crystal, space group, functional, result
hexagonal Sn2CuMg3Y3, "P-62m, #189", r²SCAN, elastic constant C11 112 GPa; elastic constant C12 28.1 GPa; elastic constant C13 52.9 GPa; elastic constant C33 95.5 GPa; elastic constant C44 64.8 GPa
Y6As5Te, C2/m, r2SCAN+rVV10, mean imaginary part of the interband dielectric function from 800 to 2500 nm 0.32